Formula	Space group	Functional	Remark	Result
monoclinic InGa4P3NSb	Cm, No. 8	DFT-PBEsol	-	unit cell volume (20 atoms) 408.5 Å³
tetragonal BaSrSnGeN4	I-4, No. 82	DFT-PBEsol	-	unit cell volume 259.8 Å³; number of formula units Z 2
monoclinic CsVCl6	C2/m, No. 12	vdW-DF-C09	doubtful: it relaxed to a cell whose proportions differ from the given one's by over 8%	unit cell volume 422.2 Å³; number of atoms in the cell 16
triclinic MgZnIn2Si2N6	P1, No. 1	hybrid DFT (HSE06)	-	unit cell volume (12 atoms) 142.9 Å³; volume per atom 11.91 Å³
rhombohedral K2Sr8O9	R-3m, No. 166	r2SCAN+rVV10	-	unit cell volume (hexagonal axes, 57 atoms) 1035 Å³; volume per atom 18.15 Å³
tetragonal MgCdRh8Zn4Ge2	I4/mmm, No. 139	HISS	-	unit cell volume 438.0 Å³; number of formula units Z 2; volume per atom 13.69 Å³
orthorhombic ScInN2	Pmmn, No. 59	DFT (r2SCAN)	-	unit cell volume 96.63 Å³; number of formula units Z 2; volume per atom 12.08 Å³
zinc blende gallium antimonide	F-43m, No. 216	r2SCAN+rVV10	-	unit cell volume 228.3 Å³; number of atoms in the cell 8
tetragonal bismuth oxide iodide	-	optB88-vdW	-	unit cell volume (6 atoms) 153.3 Å³
Ti2SeS	Imm2	DFT-PBE	-	unit cell volume 128.5 Å³; number of formula units Z 2; volume per atom 16.06 Å³
tetragonal Pb4MgSeS4	I4/m, No. 87	DFT (r2SCAN)	-	unit cell volume (20 atoms) 512.3 Å³
In4GaAs2Sb3	Cm	PBE+D3(BJ)	-	unit cell volume (20 atoms) 628.4 Å³